Simulation summary

formula, symmetry, functional, result
ZnCuSn2O6, R3, MACE-MPA-0 (machine-learned potential), volume of the unit cell (hexagonal axes) 355.1 Å³; number of atoms in the cell 30
DyCuAs₂, "P4/nmm, #129", SevenNet-l3i5 (machine-learned potential), volume of the unit cell 150.6 Å³; number of atoms in the cell 8
Cu₅Cl₄Br, "I4/mmm, #139", DFT-r2SCAN, volume of the unit cell (20 atoms) 340.9 Å³; volume per atom 17.04 Å³
Ti₃Mo₁₃, "Amm2, #38", DFT-PBEsol, volume of the unit cell (Z = 2) 489.3 Å³
RhNi2Ag3, P4/mmm, DFT-PBEsol, volume of the unit cell (6 atoms) 83.99 Å³
Cu₃NiO₄, "P1̄, #2", DFT-r2SCAN, volume of the unit cell (Z = 1) 77.76 Å³
ZrMnFe, "P4̄m2, #115", DFT-r2SCAN, volume of the unit cell (12 atoms) 185.2 Å³; volume per atom 15.43 Å³
Cu₅In, "P6̄2m, #189", AM05, volume of the unit cell 76.99 Å³; number of formula units Z 1; volume per atom 12.83 Å³